Computed values

LaRb2S4Sc (space group P2/m, no. 10) was studied in r2SCAN+rVV10, where its avg. Bader charge (Rb) equals 0.79 e, its avg. Bader charge (La) equals 1.90 e, its avg. Bader charge (Sc) equals 1.91 e and its avg. Bader charge (S) equals -1.35 e.
Within r²SCAN, DyNiGa4 (space group Cmcm) is found to have an avg. Bader charge (Dy) of 1.51 e, an avg. Bader charge (Ni) of -0.75 e and an avg. Bader charge (Ga) of -0.19 e.
Mg6Sb5 (space group R-3c) was studied in r2SCAN+rVV10, where its avg. Bader charge (Mg) equals 1.53 e and its avg. Bader charge (Sb) equals -1.84 e.
Within r2SCAN+rVV10, GeKS2SeTl (space group P-1, no. 2) is found to have an avg. Bader charge (K) of 0.84 e, an avg. Bader charge (Tl) of 0.59 e, an avg. Bader charge (Ge) of 1.29 e, an avg. Bader charge (Se) of -0.87 e and an avg. Bader charge (S) of -0.92 e.
As5Mn2Pr4 (space group P-3m1, no. 164) was studied in r²SCAN, where its avg. Bader charge (Pr) equals 1.66 e, its avg. Bader charge (Mn) equals 0.82 e and its avg. Bader charge (As) equals -1.65 e.
Within r²SCAN, Cu2SiSe3 (space group Cmc21) is found to have an avg. Bader charge (Cu) of 0.43 e, an avg. Bader charge (Si) of 2.00 e and an avg. Bader charge (Se) of -0.95 e.
GaGe2LaMg (space group P3m1, no. 156) was studied in r²SCAN, where its avg. Bader charge (La) equals 1.52 e, its avg. Bader charge (Mg) equals 1.56 e, its avg. Bader charge (Ga) equals 0.08 e and its avg. Bader charge (Ge) equals -1.58 e.
Within r2SCAN+rVV10, C24H27N3O8SZn (space group P1, no. 1) is found to have an avg. Bader charge (N) of -1.38 e, an avg. Bader charge (H) of 0.17 e, an avg. Bader charge (Zn) of 1.37 e, an avg. Bader charge (C) of 0.22 e, an avg. Bader charge (O) of -1.31 e and an avg. Bader charge (S) of 3.22 e.
BSe3Y (space group P2_1/c, no. 14) was studied in r²SCAN, where its avg. Bader charge (Y) equals 1.99 e, its avg. Bader charge (B) equals 0.90 e and its avg. Bader charge (Se) equals -0.96 e.
C10H16CaCuO10 (space group P-1, no. 2) was studied in r2SCAN+rVV10, where its avg. Bader charge (Ca) equals 1.69 e, its avg. Bader charge (Cu) equals 1.21 e, its avg. Bader charge (H) equals 0.18 e, its avg. Bader charge (C) equals 0.68 e and its avg. Bader charge (O) equals -1.25 e.
AgCa3Sn3 (space group C2/m, no. 12) was studied in r²SCAN, where its avg. Bader charge (Ca) equals 1.38 e, its avg. Bader charge (Ag) equals -0.71 e and its avg. Bader charge (Sn) equals -1.14 e.
BiCuHf (space group Pmma, no. 51) was studied in r2SCAN+rVV10, where its avg. Bader charge (Hf) equals 1.47 e, its avg. Bader charge (Cu) equals -0.92 e and its avg. Bader charge (Bi) equals -0.55 e.